Within CHGNet 0.3.0 (machine-learned potential), CuIn2GeO6 [P-6m2] is found to have a unit cell volume (10 atoms) of 120.9 Å³ and a volume per atom of 12.09 Å³.
Ba2Al6O11 [Pnnm] was studied in r2SCAN, where its unit cell volume (76 atoms) equals 950.8 Å³.
Cu2SnS2Se [Imm2] was studied in PBEsol, where its cell volume equals 246.6 Å³, its number of atoms in the cell equals 12 and its volume per atom equals 20.55 Å³.
Within r2SCAN, ScZrP2 [R-3m] is found to have a volume of the conventional unit cell (hexagonal axes, Z = 3) of 223.3 Å³.